When Cr on the Ca site in orthorhombic Sr₂CaP₂ (Ibam) is calculated with r2SCAN+rVV10 with HSE06 band edges, the transition level above valence band (+2/+1) is 0.31 eV, the transition level below conduction band (+2/+1) is 1.65 eV, the transition level above valence band (+1/0) is 0.73 eV, the transition level below conduction band (+1/0) is 1.23 eV, the transition level above valence band (0/-1) is 1.15 eV and the transition level below conduction band (0/-1) is 0.81 eV.
We ran HSE06 hybrid DFT on Br on the Se site in 2H epsilon-gallium selenide (at (x, y, z) = (0, 0, 0.35), Wyckoff 2g) and found that its transition level above valence band (+1/0) is 1.31 eV, its transition level below conduction band (+1/0) is 0.53 eV, its transition level above valence band (0/-1) is 1.43 eV and its transition level below conduction band (0/-1) is 0.41 eV.
When orthorhombic Y₂Co₃Al₉ (Cmcm) is calculated with r2SCAN meta-GGA, the plasma frequency is 2.82 eV, the rms Fermi velocity is 3.41 ×10⁵ m/s, the resistivity times mean free path is 22.5 ×10⁻¹⁶ Ω m², the lowest plasma frequency is 1.96 eV, the highest plasma frequency is 3.28 eV and the resistivity times mean free path along best axis is 16.8 ×10⁻¹⁶ Ω m².
We ran r2SCAN+rVV10 on rhombohedral magnesium thiogallate (R3̄m) (temp. 300 K) and found that its median free path (heat carriers) is 63 nm, its median speed (heat carriers) is 2.7 km/s and its median lifetime (heat carriers) is 20 ps.
When monoclinic SrAg₂MnBr₈ (P2/m) is calculated with r2SCAN+U+rVV10, the states at the Fermi level is 0.41 per eV per atom.
When orthorhombic Ag₂Sc₄BiAsSe₄ (C222) is calculated with DFT (PBEsol), the volume is 28.1 Å³ per atom.
When ScWRu2 (P4/mmm) is calculated with r2SCAN meta-GGA, the interband ε2 (3 eV) is 23 and the interband ε2 (5 eV) is 15.
We ran r2SCAN+rVV10 on monoclinic ordered BCl₂I (Pm) and found that its computed band gap is 3.23 eV.